First-principles data

At the DFT-r2SCAN level, the (Al_Hf + Hf_Al) defect complex in Hf₂AlC MAX phase (P6₃/mmc) (charge: 0) shows a defect formation energy E_form of a closely spaced antisite pair of 3.54 eV.

According to DFT-r2SCAN, Al and Zn on each other's sites in ZnAl2S4 (Fd-3m) (charge: 0) has a defect formation energy E_form of a closely spaced antisite pair of 0.96 eV.

At the DFT-r2SCAN level, the (Al_Mn + Mn_Al) defect complex in ScMnAl (Imma) (charge: 0) shows a defect formation energy E_form of a closely spaced antisite pair of 0.02 eV.

According to DFT-r2SCAN, the (Cr_Fe + Fe_Cr) defect complex in FeCr₂Te₄ (C2/m) (charge: 0) has a defect formation energy E_form of a closely spaced antisite pair of 0.21 eV.

At the r2SCAN+rVV10 level, the (Sb_Sr + Sr_Sb) defect complex in SrSb₂ (P2₁/m) (charge: 0) shows a defect formation energy E_form of a closely spaced antisite pair of 2.34 eV.

At the DFT-r2SCAN level, Hf and O on each other's sites in HfO2 (Pca21) (charge: 0) (remark: ends as another defect, in which an exchanged atom lies far from the site that it was given) shows a defect formation energy E_form of a closely spaced antisite pair of 17.27 eV.

At the r2SCAN+U level, Ni and Sr on each other's sites in double perovskite Sr2NiTeO6 (C2/m) (charge: 0) (remark: ends as another defect, in which an exchanged atom lies far from the site that it was given) shows a defect formation energy E_form of a closely spaced antisite pair of 3.54 eV.

At the DFT-r2SCAN level, the (As_Sc + Sc_As) defect complex in Sc₂AsSe (P6₃/mmc) (charge: 0) shows a defect formation energy E_form of a closely spaced antisite pair of 10.52 eV.

According to DFT-r2SCAN, Co and W on each other's sites in W6Co6C (Fd-3m) (charge: 0) has a defect formation energy E_form of a closely spaced antisite pair of 1.83 eV.

At the DFT-r2SCAN level, the (O_Se + Se_O) defect complex in Nb₂O₂(Se₂O₅)(SeO₃)₂ (Pc) (charge: 0) (remark: ends as another defect, in which an exchanged atom lies far from the site that it was given) shows a defect formation energy E_form of a closely spaced antisite pair of 3.64 eV.

At the DFT-r2SCAN level, the (Ba_Pb + Pb_Ba) defect complex in BaPbSi₂O₆ (Cmcm) (charge: 0) shows a defect formation energy E_form of a closely spaced antisite pair of 1.16 eV.

At the DFT-r2SCAN level, the (Bi_La + La_Bi) defect complex in La₃BiO₆ (R3̄) (charge: 0) shows a defect formation energy E_form of a closely spaced antisite pair of 0.08 eV.

According to r2SCAN+U, the (Ba_Ni + Ni_Ba) defect complex in Ba₃NiO₄ (R3̄) (charge: 0) (remark: ends as another defect, in which an exchanged atom lies far from the site that it was given) has a defect formation energy E_form of a closely spaced antisite pair of 2.64 eV.

According to DFT-r2SCAN, the (Ca_Zn + Zn_Ca) defect complex in petedunnite (CaZnSi₂O₆) (charge: 0) has a defect formation energy E_form of a closely spaced antisite pair of 1.00 eV.

According to r2SCAN+rVV10, Ga and Zn on each other's sites in defect chalcopyrite ZnGa2Te4 (I-4) (charge: 0) has a defect formation energy E_form of a closely spaced antisite pair of 0.25 eV.

At the DFT-r2SCAN level, the (Ba_Ca + Ca_Ba) defect complex in Ba₂CaC₆O₆N₆ (R3̄) (charge: 0) shows a defect formation energy E_form of a closely spaced antisite pair of 1.36 eV.